{"formula": "PbZrCl6", "sg": "C2/m, No. 12", "xc": "r²SCAN+rVV10", "hole density of states mass [m_e]": 2.1, "effective density of valence states at 300 K [per cm³]": 7.5e+19, "distance to the next valence band [eV]": 0.40}
{"formula": "MgPtO3", "sg": "R3c", "case": "at 300 K", "xc": "r2SCAN meta-GGA", "lattice thermal conductivity (a) [W/(m K)]": 37, "lattice thermal conductivity (b) [W/(m K)]": 37, "lattice thermal conductivity (c) [W/(m K)]": 46}
{"formula": "Y2Ga3Sn3", "sg": "Pmmm, No. 47", "xc": "r2SCAN meta-GGA", "bulk modulus [GPa]": 67}
{"formula": "DyFe4Al8", "sg": "I4/mmm, No. 139", "case": "(101) surface plane, top layer Al, then Fe2Al2 and, on the other side, top layer Al, then DyFe2Al2", "xc": "r2SCAN meta-GGA", "mean surface energy [J/m²]": 1.84, "mean tensile surface stress averaged over directions [N/m]": 0.5}
{"formula": "LaMg8Zn4", "sg": "I4/mmm, No. 139", "xc": "r2SCAN meta-GGA", "volume [Å³ per atom]": 20}
{"formula": "Tl3SBr", "sg": "C2/m, No. 12", "xc": "r2SCAN meta-GGA", "r2SCAN gap without the coupling [eV]": 0.78}
{"formula": "ordered Y3Sc0.5In0.5N4", "sg": "C2/m, No. 12", "case": "(001) biaxial strain, ε = +1%", "xc": "r2SCAN meta-GGA", "longest distance from Sc to its first shell of neighbours [Å]": 2.357, "strain normal to the (001) plane [%]": -0.539}
{"formula": "C10H6N2O4S", "sg": "P-1, No. 2", "xc": "r²SCAN+rVV10", "electron density of states mass [m_e]": 4.5, "effective density of conduction states at 300 K [per cm³]": 2.4e+20, "distance to the next conduction band [eV]": 0.00, "hole mass [m_e]": 3.9, "hole density of states mass [m_e]": 4.1, "effective density of valence states at 300 K [per cm³]": 2.1e+20}
{"formula": "KTl3Br4", "sg": "Cmmm, No. 65", "xc": "r²SCAN+rVV10", "band centre from the valence band top (filled shells, Br 4p) [eV]": -2.10}
{"formula": "InGaSn3", "sg": "P21/m", "xc": "r2SCAN meta-GGA", "calculated band gap [eV]": 0.0}
{"formula": "BAl2As2Sb", "sg": "Pm, No. 6", "xc": "MACE-MPA-0 (machine-learned potential)", "lowest optical phonon at the zone centre (negative if imaginary) [cm⁻¹]": 63.59}
{"formula": "Hg2Cd3S5", "sg": "R3m", "xc": "r2SCAN meta-GGA", "volume [Å³ per atom]": 26}
{"formula": "NaEuGeO4", "sg": "Pnma", "xc": "r2SCAN meta-GGA", "effective density of valence states at 300 K [per cm³]": 8.8e+19, "distance to the next valence band of its spin [eV]": 0.00, "distance to the valence top of the other spin [eV]": 0.70}
{"formula": "VN3S2Cl2", "sg": "P-1, No. 2", "xc": "r²SCAN+rVV10", "mean electron mass [electron masses]": 5.60}
{"formula": "La3PdSi3", "sg": "C2/m, No. 12", "xc": "r2SCAN meta-GGA", "electrons per atom (filled shells, Si 3p)": 2.9, "band centre from the Fermi level (filled shells, Si 3p) [eV]": -2.47}
{"formula": "LaPtGe", "sg": "I41md", "xc": "PBEsol + SOC", "resistivity at 300 K [μΩ cm]": 130}